First-principles data

Calculations on C on O's site next to Nb on Hf's site in monoclinic HfO2 (space group P21/c) with HSE06 yield a binding energy (positive if they attract) (C_O(+3) + Nb_Hf(+1) → C_O–Nb_Hf(+4)) of -0.24 eV, a binding energy (positive if they attract) (C_O(+2) + Nb_Hf(+1) → C_O–Nb_Hf(+3)) of 0.54 eV, a binding energy (positive if they attract) (C_O(+1) + Nb_Hf(+1) → C_O–Nb_Hf(+2)) of 0.77 eV, a binding energy (positive if they attract) (C_O(-2) + Nb_Hf(+1) → C_O–Nb_Hf(-1)) of 1.71 eV, a binding energy (positive if they attract) (C_O(-2) + Nb_Hf(0) → C_O–Nb_Hf(-2)) of 0.49 eV and a binding energy (positive if they attract) (C_O(-2) + Nb_Hf(-1) → C_O–Nb_Hf(-3)) of -0.47 eV.
With HSE06, we obtain for strontium on the zirconium site complexed with titanium on the zirconium site (Sr_Zr–Ti_Zr) in monoclinic ZrO₂ a binding energy (positive if they attract) (Sr_Zr(-2) + Ti_Zr(0) → Sr_Zr–Ti_Zr(-2)) of 0.51 eV and a binding energy (positive if they attract) (Sr_Zr(-2) + Ti_Zr(-1) → Sr_Zr–Ti_Zr(-3)) of -0.13 eV.